First-principles data

Cl6CsYZn (space group P312) / r²SCAN+rVV10 / calculated Eg (direct) 4.93 eV
Ba2CeS6Zr (space group P2_1/c) / r²SCAN+rVV10 shifted to the HSE06 gap / principal refractive index at 589 nm (7° from a) 2.96 / real part of the refractive index for E ∥ b at 589 nm 2.98 / index of refraction at 589 nm almost perpendicular to the ab-plane 2.98
Fm-3m SrTe(100)/Fm-3m Mg2Sn(110) interface / r²SCAN+rVV10 / W_sep 0.688 J/m2 / shortest nearest-neighbor distance across the interface 3.10 Å / interface dipole potential -1.35 eV
InSe (space group Cc), (11-2) surface / r2SCAN (remark: perhaps lowered by a distortion) / surface energy γ 0.24 J/m2
CaMoO6Sr2 (space group C2/m) / HSE06 / average distance from the Sr site to its 12 nearest neighbors 2.923 Å
HfMo2Pt2Ti3 (space group I4mm) / r2SCAN / unit-cell edge length a 4.549 Å / unit-cell parameter c 12.55 Å / ρ_calc 11.56 g cm⁻³ / mean nearest-neighbour (NN) spacing 2.734 Å / shortest bond length from Ti to its first coordination sphere 2.695 Å / maximum first-shell Ti–neighbour separation r_max 3.263 Å
AgLiPa2S6 (space group R3) / r2SCAN / formation energy from the elements -1.47 eV atom⁻¹
LTB (space group I4_1cd) / revPBE / formation energy from the elements -2.30 eV atom⁻¹ [observed: formation enthalpy = -804 kcal/mol (298 K)]
Sr2ZnS3 (space group Pnma) / DD-r²SCANH with spin-orbit coupling / calculated bandgap energy 4.04 eV
Hg2SiF6 (space group P-1) / r²SCAN+rVV10 / minimum Si–F interatomic distance 1.68 Å / minimum Hg–F interatomic distance 2.20 Å
grumiplucite (Bi2HgS4) / r²SCAN+rVV10 / ρ_calc 6.99 g cm⁻³ / energy relative to competing phases -11 meV per atom / E_coh 3.00 eV atom⁻¹ [observed: density = 7.02 g/cm³ (grumiplucite, calculated from X-ray cell)]
As2Mg2Y (space group P-3m1) / PBEsol / average DOS within approximately ±0.2 eV of the Fermi level 0.336 states/eV per atom / GH 38.88 GPa / Hill Young's modulus EH 98.13 GPa / c11 111.9 GPa / c12 48.80 GPa / c13 46.84 GPa
La6IrP2Se3 (space group C2/m) / r²SCAN+rVV10 / reflectance trough wavelength 740 nm / R at the reflectance dip 14 %
Ba2CdO6W (space group C2/m) / r2SCAN / conduction-band effective mass 2.00 m0
In3RhSc4 (space group P4/mmm) / r2SCAN / Sc 3d contribution to N(EF) in states per eV per Sc atom 0.72 / Rh 4d contribution to N(EF) in states per eV per Rh atom 0.51 / In 5s contribution to N(EF) in states per eV per In atom 0.020 / In 5p contribution to N(EF) in states per eV per In atom 0.22
potassium metaphosphate (space group Pnma) / r²SCAN + spin-orbit coupling / VB spin splitting 0.00 meV / k-linear spin-splitting coefficient of the valence band 0.00 eV Å / spin-orbit-induced spin splitting in the conduction band 0.00 meV / conduction-band spin-splitting constant α 0.00 eV Å
C17H12ClNO2 (space group P-1) / r²SCAN+rVV10 shifted to the HSE06 gap / principal refractive index at 589 nm (34° from a) 1.55 / RI at 589 nm (vibration direction 33° from b) 2.29 / n (λ = 589 nm, E at 38° to c) 2.79
Ba3N4V2 (space group Imma) / r2SCAN / mean atomic volume 20.6 Å3/atom
Cu2S2SeZr (space group C2/m) / r2SCAN / electron density-of-states effective mass 1.0 m0 / effective DOS Nc (T = 300 K) 2.6e+19 per cm³ / gap to the next-higher conduction band 0.54 eV / mh* 0.63 m0 / valence band DOS mass 0.81 m0 / effective density of states in the valence band at 300 K 1.8e+19 per cm³
Ca2Ru2Rh3B4 (space group Fmmm), 99Ru Mössbauer spectrum / r2SCAN / isomer shift at Ru nuclei with respect to a metallic Ru absorber -0.03 mm/s / Ru Mössbauer quadrupole coupling constant e²qQ 1.02 mm/s / electric field gradient Vzz at Ru 13.2 ×10²¹ V/m² / (Vxx − Vyy)/Vzz at the Ru site 0.44
triclinic NaO6Si2Ti / r²SCAN+U / effective hole mass along a direction tilted 12° from the c axis 22 m0
AuCo2MnN (space group P4/mmm) / r2SCAN / intraband plasma frequency 3.79 eV / vF,rms 3.67 ×10⁵ m/s / figure of merit ρ0λ 14.4 ×10⁻¹⁶ Ω m² / lowest plasma frequency ωp 3.12 eV / maximum Drude plasma frequency 4.86 eV / resistivity × MFP along the best axis 8.12 ×10⁻¹⁶ Ω m²
Hg2PdBr8 (space group C2/m) / r²SCAN+rVV10 / E_hull 44 meV per atom / E_coh 2.00 eV atom⁻¹ / ρ_calc 5.77 g cm⁻³ / E_form (SOC) -0.378 eV atom⁻¹
FeGa2Hf3Ta3 (space group P-62m) / r2SCAN / Ga 4s electron count per atom (filled states) 1.1 / band center ε_4s − EF of occupied Ga states -6.76 eV / Ga 4p electron count per atom (filled states) 2.5 / band center ε_4p − EF of occupied Ga states -2.53 eV